First-principles data

Hg2In8S13Se3Sn (R3m, #160) was studied in r2SCAN, where its magnetic moment per formula unit equals 0.00 μB.
BaCl6PuTl (Cc, #9) was studied in r2SCAN+U, where its total magnetic moment per formula unit equals 5.00 μB.
AuLuPd2 (I4/mmm, #139) was studied in r2SCAN, where its net magnetic moment equals 0.00 μB/formula unit.
Bi2Sn3Te3 (Pm-3m) was studied in r2SCAN+rVV10, where its magnetic moment per formula unit equals 0.00 μB.
Within r2SCAN+rVV10, Hf7Pd8Sb4Sn4 (I-4m2, #119) is found to have a total moment μ_tot of 0.00 μB per formula unit.
Within HISS, CdVO3 (Cmcm) (remark: other calculations of this phase find no net moment) is found to have a total spin moment of 1.0 μB/formula unit.
F7RbSc2 (Cmmm, #65) was studied in r2SCAN, where its net moment equals 0.00 μB/formula unit.
Cu2HgSe4Si (Pmn2_1, #31) was studied in r2SCAN, where its net moment equals 0.00 μB/formula unit.
Within optB86b-vdW, BiPoSe2Y (R3m, #160) is found to have a total magnetic moment of 0.00 μB per formula unit.
CoFeNi5Pt (Pmm2, #25) was studied in WC (remark: another spin order may be lower), where its magnetic moment equals 8.13 μB/formula unit.
BiISe (C2/m, #12) was studied in r2SCAN+rVV10, where its net moment m per formula unit equals 0.00 μB.
Within PBEsol+SOC, CoCr2Se4 (C2/m, #12) (remark: other calculations of this phase find no net moment) is found to have a net magnetic moment of 6.89 μB/formula unit.